- Ba2AgAuP2 [P-6m2]: PET-OMat-S (machine-learned potential) C44 27.20 GPa, Poisson's ratio (Hill) 0.264, longitudinal acoustic velocity (polycrystalline average) 3.806 km/s, aggregate shear-wave velocity VS 2.157 km/s, Debye temperature derived from elastic moduli 239.5 K
- hexagonal WMoN₄ [P6̄m2], 1/1 superlattice: PET-OMAD-S (machine-learned potential) C44 209.8 GPa, Poisson's ratio (Hill) 0.258, longitudinal acoustic velocity (polycrystalline average) 7.804 km/s, aggregate shear-wave velocity VS 4.459 km/s, Debye temperature derived from elastic moduli 699.9 K
- tetragonal SnZnPb₂Te₄ [P4/mmm]: PET-MAD-S 1.6 (machine-learned potential) C44 11.12 GPa, Poisson's ratio (Hill) 0.278, longitudinal acoustic velocity (polycrystalline average) 3.074 km/s, aggregate shear-wave velocity VS 1.705 km/s, Debye temperature derived from elastic moduli 178.2 K
- tetragonal Al₅RhRu₄ [P4/m]: SevenNet-l3i5 (machine-learned potential) C44 59.96 GPa, Poisson's ratio (Hill) 0.347, longitudinal acoustic velocity (polycrystalline average) 6.193 km/s, aggregate shear-wave velocity VS 2.996 km/s, Debye temperature derived from elastic moduli 421.0 K
- tetragonal RuNiLaGe₂ [I4̄m2]: MACE-MPA-0 (machine-learned potential) C44 57.43 GPa, Poisson's ratio (Hill) 0.287, longitudinal acoustic velocity (polycrystalline average) 4.260 km/s, aggregate shear-wave velocity VS 2.330 km/s, Debye temperature derived from elastic moduli 293.3 K
- tetragonal Ni₉PtPd₂ [P4/mmm]: EAM (force field) C44 96.66 GPa, Poisson's ratio (Hill) 0.335, longitudinal acoustic velocity (polycrystalline average) 4.931 km/s, aggregate shear-wave velocity VS 2.455 km/s, Debye temperature derived from elastic moduli 360.2 K
- trigonal Al₂InNAs₂ [P3m1]: PET-OMAD-S (machine-learned potential) C44 28.54 GPa, Poisson's ratio (Hill) 0.304, estimated Vickers hardness (empirical correlation) 5.401 GPa, longitudinal acoustic velocity (polycrystalline average) 5.263 km/s, aggregate shear-wave velocity VS 2.794 km/s, Debye temperature derived from elastic moduli 341.9 K
- rhombohedral Sb₄SSe₃Te₂ [R3m]: MACE-MPA-0+D3(BJ) (machine-learned potential) C44 24.87 GPa, Poisson's ratio (Hill) 0.306
- tetragonal PtNaPS₄ [I4/mcm]: MACE-MPA-0 (machine-learned potential) C44 8.99 GPa, largest normal-mode wavenumber at the simulation cell's Brillouin-zone center 554.0 cm^-1, Poisson's ratio (Hill) 0.297, longitudinal acoustic velocity (polycrystalline average) 3.288 km/s, aggregate shear-wave velocity VS 1.766 km/s, Debye temperature derived from elastic moduli 202.9 K